Computed values

compound  space group  functional  result
Cs₂Ni₃S₄  Fmmm, orthorhombic  r²SCAN  nearest neighbours (Ni–S) 2.20 Å; nearest neighbours (Cs–S) 3.49 Å
Ba₃Cr₂SbO₉  Ama2, orthorhombic  r2SCAN+U  nearest neighbours (Cr–O) 1.91 Å; nearest neighbours (Sb–O) 1.98 Å; nearest neighbours (Ba–O) 2.84 Å
KBaHgAs  F4̄3m, cubic  r2SCAN+rVV10  nearest neighbours (Ba–As) 3.44 Å; nearest neighbours (Ba–Hg) 3.44 Å; nearest neighbours (K–Hg) 3.44 Å
Ag2Te  P4212  r2SCAN+rVV10  nearest neighbours (Ag–Te) 2.72 Å
CsK2(O2)3  P6/mmm  r²SCAN  nearest neighbours (O–O) 1.33 Å; nearest neighbours (K–O) 2.90 Å; nearest neighbours (Cs–O) 2.93 Å
Sr₂MgNi₁₆  R3m, rhombohedral  r²SCAN  nearest neighbours (Ni–Ni) 2.37 Å; nearest neighbours (Mg–Ni) 2.38 Å; nearest neighbours (Sr–Ni) 2.95 Å
Y₂Sc  R3m, rhombohedral  r²SCAN  nearest neighbours (Y–Sc) 3.41 Å
PdTi₆N₄  Cmcm, orthorhombic  r²SCAN  nearest neighbours (Ti–N) 2.02 Å; nearest neighbours (Pd–Ti) 2.53 Å
LiTa₄O₈  Cm, monoclinic  r²SCAN  nearest neighbours (Ta–O) 1.94 Å; nearest neighbours (Li–O) 1.96 Å
Sr₃Mg₂As₄  C2/m, monoclinic  r2SCAN+rVV10  nearest neighbours (As–As) 2.50 Å; nearest neighbours (Mg–As) 2.64 Å; nearest neighbours (Sr–As) 3.15 Å
Y2AuO2  I4/mmm  r²SCAN  nearest neighbours (Y–O) 2.22 Å; nearest neighbours (Y–Au) 3.31 Å
Ag8GeS6  Pmn21  r²SCAN  nearest neighbours (Ge–S) 2.22 Å; nearest neighbours (Ag–S) 2.46 Å